First-principles data

| formula | theory | remark | ΔVT [V] | increase in stack thickness [Å] | formation energy per cation from the crystalline oxide [eV] |
|---|---|---|---|---|---|
| amorphous SiO2/HfO2 with an oxide layer of 75% Dy and 25% Sn | r²SCAN | a learned potential made the glass | -0.245 | 2.59 | 0.143 |
| amorphous SiO2/largely crystalline HfO2 with a mixed oxide layer of 75% V and 25% Zr | r²SCAN | a learned potential made the glass | -0.141 | 3.387 | -0.094 |